Computed values

r2SCAN meta-GGA run on Ba8RhPtAu2 (P2/m), (010) surface, ending in Ba2Pt over Ba2Au finished: workfunction = 2.29 eV
HSE06 hybrid DFT run on trigonal Ru₅Co₃ intermetallic (P3m1, trigonal), (112̄0)-oriented surface, 6.6 Å film (remark: doubtful) finished: workfunction = 4.31 eV
HSE12 run on tetragonal ordered Zr₂.₅Ti₀.₅Zn₂(110) surface (P4/mmm, tetragonal), 4.6 Å film finished: workfunction = 4.06 eV
r2SCAN meta-GGA run on Mn13Si3 (P4mm), (101) surface, ending in Mn7Si over Mn6Si2 finished: workfunction = 4.58 eV